r2SCAN gives monoclinic Mn7F16 (manganese fluoride) [C2/m, No. 12] (temperature: 300) a τ_4ph⁻¹/τ_tot⁻¹ for heat-carrying modes (r2SCAN-BTE, T = 300 K) of 12.4 % and a phonon mean free path at 50% cumulative lattice thermal conductivity at 300 K (BTE, r2SCAN) of 13.8 nm.